First-principles data

Sr2CuAu4Sn3 intermetallic (P-4m2) by DFT (r2SCAN) → states at Fermi level with spin-orbit coupling 0.32 per eV per atom
RbK3P2O7 (C2221) by DFT (r2SCAN) → electrons per atom (filled shells, Rb 4p) 6.0, band centre from the valence band top (filled shells, Rb 4p) -8.61 eV, electrons per atom (filled shells, K 3p) 6.0, band centre from the valence band top (filled shells, K 3p) -11.70 eV, electrons per atom (filled shells, P 3p) 1.1, band centre from the valence band top (filled shells, P 3p) -4.62 eV
Ti2PdIrSiGe (P21), 2 + 2 superlattice by hybrid DFT (HSE06) → volume 14.8 Å³ per atom
MgGa2GeN4 (I-42m), N vacancy defect by r2SCAN with HSE06 band edges → emission width at 300 K (hole capture at charge 0) 0.50 eV